{"formula": "Heusler ScCu2In", "sg": "Fm-3m", "xc": "r²SCAN", "electrons per atom (filled shells, Sc 3d)": 2.0, "band centre from the Fermi level (filled shells, Sc 3d) [eV]": -2.07, "electrons per atom (filled shells, Cu 3d)": 9.7, "band centre from the Fermi level (filled shells, Cu 3d) [eV]": -3.28, "electrons per atom (filled shells, In 5s)": 1.2, "band centre from the Fermi level (filled shells, In 5s) [eV]": -6.43}
{"formula": "monoclinic MnF5(001) surface", "sg": "P2_1, No. 4", "case": "outermost layer half a plane of F, subsurface F, Mn, half a plane of F and F, from the bulk band edges", "xc": "HSE06", "remark": "The electron affinity lies outside the usual range, so it may be wrong", "surface electron affinity [eV]": 9.26}
{"formula": "triclinic ordered Ba1.5Sr0.5CaWO6", "sg": "P1, No. 1", "xc": "r²SCAN", "mean Bader basin volume (Ba) [Å³]": 22.7, "mean Bader basin volume (Sr) [Å³]": 17.5, "mean Bader basin volume (Ca) [Å³]": 10.9, "mean Bader basin volume (W) [Å³]": 8.5, "mean Bader basin volume (O) [Å³]": 14.0}
{"formula": "(Ni0.625Mg0.375)2V2O7", "sg": "P2_1/c, No. 14", "case": "random alloy", "xc": "r2SCAN+U", "mixing energy [meV/atom]": 0.1, "density [g/cm³]": 4.02, "volume above Vegard's law [%]": -0.1}
{"formula": "C19H17BrO2", "sg": "P21", "xc": "r2SCAN+rVV10", "mean Bader charge (C) [e]": 0.09, "mean Bader charge (H) [e]": 0.05, "mean Bader charge (O) [e]": -1.17, "mean Bader charge (Br) [e]": -0.08}
{"formula": "Rb3NbO4", "sg": "I-42m", "case": "+1.5% biaxial strain in the (100) plane", "xc": "SCAN+rVV10", "hole mass (harmonic mean over directions) [m_e]": 4.066}
{"formula": "Zr2ZnAl3", "sg": "P63/mmc", "xc": "r²SCAN", "electrons per atom (filled shells, Zr 4d)": 3.2, "band centre from the Fermi level (filled shells, Zr 4d) [eV]": -1.51, "electrons per atom (filled shells, Zn 3d)": 9.9, "band centre from the Fermi level (filled shells, Zn 3d) [eV]": -7.56, "electrons per atom (filled shells, Al 3p)": 2.5, "band centre from the Fermi level (filled shells, Al 3p) [eV]": -3.36}
{"formula": "monoclinic SrInGa", "sg": "C2/m, No. 12", "xc": "r²SCAN", "mean interband ε2 from 800 to 2500 nm": 28}